Calculated properties

According to HSE06+SOC, electrons in AgPF6 in Fm-3m has a max. power factor/τ (T = 300 K) of 3.3 ×10¹⁰ W/(m K² s), a max. power factor/τ (T = 600 K) of 9.3 ×10¹⁰ W/(m K² s) and a max. power factor/τ (T = 900 K) of 17 ×10¹⁰ W/(m K² s). At the r²SCAN+U level, Br1 F7 V3 in P42/mmc (remark: not an altermagnet) shows a current spin polarization along the optimal direction of 0.00 %, a max. AM spin splitting of 0.00 eV and an average altermagnetic (AM) splitting of opposite-spin bands of 0.000 eV. At the DFT (r2SCAN) level, As1 Ba1 Fe1 O1 in P4/nmm shows a wavelength of the reflectance dip of 530 nm and a dip reflectivity R_dip of 20 %. According to DFT (r2SCAN), Mo2FePt in P4/mmm has a g(EF) of 0.70 per eV per atom. According to PBE0-1/3, tetragonal PbTiO3 in P4mm (+3.6% shear strain between [100] and [001]) has a theoretical electronic band gap of 4.37 eV. According to r²SCAN+rVV10 with HSE06 band edges, a tetragonal ZnP2(001)/cubic Rb2SnCl6(100) stack has a valence band offset ΔEv (positive if lower in Rb2SnCl6) of 2.63 eV and a conduction band offset ΔEc (positive if lower in Rb2SnCl6) of 0.978 eV. At the HSE06+D3 level, C2H6Mg in P21/c shows an electron effective mass m* of 0.47 m0. According to DFT (r2SCAN), N1 Ni1 P1 Sr1 in P4/nmm has a N_4d(EF) of Sr in states/(eV·Sr atom) of 0.13, a N_3d(EF) of Ni in states/(eV·Ni atom) of 0.70, a N_3p(EF) of P in states/(eV·P atom) of 0.32 and a N_2p(EF) of N in states/(eV·N atom) of 0.26. At the DFT (r2SCAN) level, 99Ru Mössbauer spectroscopy of Al1 La3 Ru1 in P-1 shows a Ru Mössbauer isomer shift with respect to ruthenium metal of 0.06 mm/s, an eQV_zz(Ru) of -0.92 mm/s, an electric field gradient Vzz at Ru of -11.9 ×10²¹ V/m² and an asymmetry parameter of the electric field gradient at Ru of 0.70. At the HSEsol level, Ge2 Ta2 W1 in P4/mbm shows a theoretical electronic band gap of 0.00 eV. According to r²SCAN+rVV10, FrCuPuS3 in Cmcm has a magnetic polarization J of 0.29 T. According to DFT (r2SCAN), SrPdZn2 in R3m has an interband part of Im ε(ω) at a photon energy of 3 eV of 4.7 and an interband part of Im ε(ω) at a photon energy of 5 eV of 3.6.